DFT results

DFT-HSE06 gives Cu2ZnSiSe2S2 (#7) a net magnetic moment of 0.00 μB per formula unit.

DFT-HSE06 gives FeNi4Al (C2/m) (remark: other calculations of this phase find no net moment) a net magnetic moment of 5.63 μB per formula unit.

PBE+U predicts that Sr2NiAlO5 (Ima2) (remark: another spin order may be lower) has a net magnetic moment of 1.00 μB per formula unit.

r2SCAN+rVV10 gives adamite (Zn2(AsO4)(OH)) a net magnetic moment of 0.00 μB per formula unit.

DFT-r2SCAN predicts that RhSnCl5 (#4) has a net magnetic moment of 0.00 μB per formula unit.

r2SCAN+U+rVV10 predicts that NiCoO3 (#148) has a net magnetic moment of 1.0 μB per formula unit.

rev-vdW-DF2 predicts that CsInTiCl6 (#216) has a net magnetic moment of 0.00 μB per formula unit.

r2SCAN+U predicts that Cr2TiO5 (#2) has a net magnetic moment of 0.00 μB per formula unit.

DFT-r2SCAN gives Sc4Zr2Ru2Al (#71) a net magnetic moment of 0.00 μB per formula unit.

WC predicts that La2NiSiO6 (#123) (remark: not the ground state) has a net magnetic moment of 0.61 μB per formula unit.

DFT-r2SCAN gives PdGeO4 (P21/c) a net magnetic moment of 0.00 μB per formula unit.

DFT-PBE predicts that VSbO2Se2 (Cmmm) has a net magnetic moment of 0.00 μB per formula unit.

DFT-r2SCAN gives CsLa2CuSe4 (#63) a net magnetic moment of 0.00 μB per formula unit.

LDA (VWN) gives Co3NiCu3In (#187) (remark: another spin order may be lower) a net magnetic moment of 4.60 μB per formula unit.

DFT-r2SCAN predicts that Ti3Cu2 (#129) has a net magnetic moment of 0.00 μB per formula unit.

r2SCAN+U gives Ni4CoO5 (I4/m) a net magnetic moment of 0.00 μB per formula unit.

revTPSS gives MnCo3Al2 (P4/mmm) (remark: other calculations of this phase find no net moment) a net magnetic moment of 4.35 μB per formula unit.

DFT-r2SCAN gives Mo2Co5Rh (#38) (remark: other calculations of this phase find no net moment) a net magnetic moment of 3.31 μB per formula unit.

r2SCAN+rVV10 predicts that Li3Zn2SbO6 (C2/m) has a net magnetic moment of 0.00 μB per formula unit.

DFT-r2SCAN gives Y7CoAl24O48 (#5) (remark: the magnetic order is undecided) a net magnetic moment of 4.0 μB per formula unit.

r2SCAN+rVV10 gives Tl2CaS2 (#166) a net magnetic moment of 0.00 μB per formula unit.

DFT-r2SCAN predicts that SrRhGeH (#123) has a net magnetic moment of 0.00 μB per formula unit.

DFT-r2SCAN predicts that Cs2AgO (C2/m) has a net magnetic moment of 0.00 μB per formula unit.

PBEsol+SOC predicts that EuPd3B (#221) (remark: other calculations of this phase find no net moment) has a net magnetic moment of 6.63 μB per formula unit.